{"formula": "Li3SbO4", "sg": "P2/c", "case": "N replacing O (NO), Wyckoff site 4g, x = 0.28, y = 0.4, z = 0.51", "xc": "r2SCAN with HSE06 band edges", "emission linewidth at room temperature for electron capture by the 0 charge state [eV]": 0.74}
{"formula": "InGa4BAs6", "sg": "Pm", "xc": "r2SCAN meta-GGA", "theoretical band gap E_g [eV]": 0.28}
{"formula": "HfRuNiZn", "sg": "Pmmm", "xc": "rSCAN", "cell volume per atom [A^3/atom]": 14.2}
{"formula": "CrIrAl5", "sg": "P4/mmm", "xc": "r2SCAN with spin–orbit coupling", "magnetocrystalline anisotropy K [MJ/m³]": 2.82, "anisotropy energy E_ani [meV per magnetic atom]": 2.0, "anisotropy field [T]": 21, "magnetic hardness parameter κ": 5.45, "upper bound on (BH)_max [kJ/m³]": 24, "magnetic polarization J (spin only) [T]": 0.35}
{"formula": "SrCo3(CO3)4", "sg": "R3", "xc": "r2SCAN+U", "ΔH_f [eV atom⁻¹]": -1.75}
{"formula": "Ca6Mg2In", "sg": "P-3m1", "xc": "r2SCAN meta-GGA", "ρλ along the worst axis [×10⁻¹⁶ Ω m²]": 21.0}
{"formula": "Hf2Ni2AlSb", "sg": "I-42d", "xc": "r2SCAN meta-GGA", "remark": "signs depend on the cell's orientation", "piezoelectric coefficient e14 [C/m2]": -0.24, "piezoelectric coefficient e36 [C/m2]": -0.21}
{"formula": "NiRuSe4", "sg": "P21/c", "xc": "r2SCAN meta-GGA", "density [g/cm^3]": 7.30, "E_compound − E_competing phases [meV/atom]": 8, "cohesive energy per atom [eV atom⁻¹]": 3.93}